MnNa<sub>2</sub>ScTe<sub>4</sub> (P2/m, No. 10) by r²SCAN+rVV10 → μ_0M_s 0.21 T, spin polarization ratio at the Fermi level 83 %
LaMnOSb (P4/nmm, No. 129) by r²SCAN → μ_0M_s 0.00 T
CaCd<sub>2</sub>F<sub>8</sub>K (Pmmm, No. 47) by r²SCAN → μ_0M_s 0.068 T
Ge<sub>2</sub>La<sub>2</sub>Y (P4/mbm, No. 127) by r²SCAN → μ_0M_s 0.080 T, spin polarization ratio at the Fermi level 12 %